DFT results

| Compound | Space group | Functional | Remark | Magnetic moment [μB per formula unit] |
|---|---|---|---|---|
| Sc₅CoAu₄ | #123 | DFT-r2SCAN | - | 0.00 |
| Zr₂OsCo | #166 | DFT-PBEsol | not the ground state | 0.00 |
| CoRhO₄ | #10 | r²SCAN+D3(BJ) | - | 1.80 |
| Ca2GaSnN3 | Cm | DFT-r2SCAN | - | 0.00 |
| KCaSb | #129 | r²SCAN+rVV10 | - | 0.00 |
| Li₂PbGeS₄ | #91 | DFT-r2SCAN | - | 0.00 |
| EuRhAs₂ | #62 | PBE+U | - | 0.00 |
| Mn₆Co₅Ni | #71 | DFT-r2SCAN | - | 25.24 |
| α-cadmium sulfate | #31 | r²SCAN+rVV10 | - | 0.00 |
| AlIrS | #198 | DFT-r2SCAN | - | 0.00 |
| MnV₄W | #216 | PBEsol+SOC | another spin order may be lower | 1.70 |
| CuZn₂Te₂I | #156 | DFT-r2SCAN | - | 0.00 |
| Bi₄Ga₂Se₉ | #12 | r²SCAN+rVV10 | - | 0.00 |
| RbNaMnO3 | Cmcm | DFT-r2SCAN | - | 0.00 |
| ThMn₂Ge₂ | #139 | DFT-r2SCAN | - | 0.00 |
| (SOCl₂)₂(Cl₂) | #13 | r²SCAN+D3 | - | 0.00 |
| Ti₂TaO₂N | #187 | DFT-r2SCAN | - | 0.00 |
| TlBa7(O2)8 | Fmm2 | PBE0 | - | 1.00 |
| MgPt2Sn3 | P-4m2 | DFT-r2SCAN | - | 0.00 |
| DyNi₂P₂ | #139 | WC | other calculations of this phase find no net moment | 4.74 |
| Cs₂HBr | #166 | DFT-r2SCAN | - | 0.00 |
| NaTiCl4 | P21/c | r²SCAN+U | the magnetic order is undecided | 1.00 |
| CdGa15As15Po | Cm | r²SCANh | - | 0.00 |
| BP (boron phosphide) | #194 | DFT-PBE | - | 0.00 |
| NiZrO₃ | #148 | optB88-vdW | other calculations of this phase find no net moment | 2.0 |
| Zn₂Sn₃O₈ | #12 | DFT-r2SCAN | - | 0.00 |
| Li2OsO5 | R32 | r²SCAN+rVV10 | - | 0.00 |
| Pr₂MgPd₄Ag₂ | #12 | DFT-r2SCAN | 4f moments left out | 0.00 |
| ThCoH₈ | #225 | DFT-r2SCAN | - | 0.00 |
| Fe₇CoN₂ | #139 | DFT-r2SCAN | doubtful: two programs disagree under PBEsol; another spin order may be lower | 20.61 |
| Ba₂FeNbO₆ (barium iron niobate) | #123 | DFT (LDA) | not the ground state | 3.65 |
| BaAg₂As₂ | #139 | DFT-r2SCAN | - | 0.00 |